Calculated properties

Formula & Space group & Case & Functional & Remark & m_e* [m_0] \\
\hline
Cu2TiS3 & Cc & - & DFT-r2SCAN & - & 1.60 \\
CoAs₂Te₂O₁₀ & No. 2 & - & r²SCAN+U & - & 0.91 \\
KMnAsCl₆ & No. 149 & - & r²SCAN+U+rVV10 & - & 1.60 \\
Al₆BAs₇ & No. 160 & - & DFT-r2SCAN & - & 0.12 \\
RbTl2Rh3F12 & R-3m & - & DFT-r2SCAN & - & 3.80 \\
Sn(SeO₃)₂ (stannic selenite) & No. 146 & - & r²SCAN+rVV10 & - & 1.40 \\
Zn₄SeTe₃ & No. 160 & - & DFT-r2SCAN & - & 0.14 \\
AcCdPO & No. 129 & - & DFT-r2SCAN & - & 0.32 \\
SrClI & No. 12 & using the CaClI cell parameters & r²SCAN+D3(BJ) & - & 0.62 \\
KFe₂VCl₈ & No. 2 & - & r²SCAN+U+rVV10 & - & 26.00 \\
RbB₃O₅ (rubidium triborate) & No. 19 & - & DFT-r2SCAN & - & 0.60 \\
C₅H₅NO₂ & No. 19 & - & r²SCAN+rVV10 & - & 5.00 \\
CaTl₂Cl₄ & No. 12 & - & DFT-PBEsol & - & 0.58 \\
rhombohedral potassium metaniobate & - & under +0.75% shear between [112̄0] and [11̄00] & DFT-PBEsol & - & 0.65 \\
AgCNSe & Pnnm & -1.2% biaxial strain in the (010) plane & DFT-r2SCAN & - & 0.56 \\
C₁₈H₂₂MgO₁₄ & No. 2 & - & r²SCAN+rVV10 & - & 2.80 \\
Cd₇S₄TeSe₂ & No. 8 & - & DFT-r2SCAN & - & 0.12 \\
LaErO₃ & No. 62 & - & DFT-r2SCAN & - & 3.00 \\
Ag₂SnGeCl₆ & No. 146 & - & WC & - & 0.99 \\
Cs₂K₂BeAs₂ & No. 166 & - & DFT-r2SCAN & - & 0.30 \\
CuC₂S₂O₆F₆ (cupric triflate) & No. 2 & - & r²SCAN+rVV10 & - & 46.00 \\
Cd₅Hg₂S₇ & No. 160 & - & DFT-PBEsol & - & 0.05 \\
Mg₂Cd₃Se₅ & No. 119 & - & r²SCAN+rVV10 & - & 0.16 \\
Ba₈AgAs₅ & No. 82 & - & r²SCAN+rVV10 & - & 1.40 \\
Ga₄NPSbAs & No. 82 & - & MN15-L & doubtful & 0.19 \\
RbNbO3 & P-1 & - & DFT-r2SCAN & - & 7.80 \\
Mn₅Cr₄O₁₂ & No. 2 & - & r²SCAN+U & - & 8.80 \\
ZnSnO3 & Amm2 & - & AM05+U & - & 0.24 \\
Cs₃LaTm₂Te₆ & No. 12 & - & r²SCAN+rVV10 & - & 0.49 \\
C6H12N2PdS4 & P-1 & at 1.5 GPa & rev-vdW-DF2 & doubtful & 4.76 \\
Tl₃WO₃F₃ & No. 146 & under 2 GPa & DFT-r2SCAN & - & 0.73 \\
Cs2SiP2 & Ibam & - & r²SCAN+rVV10 & - & 0.73 \\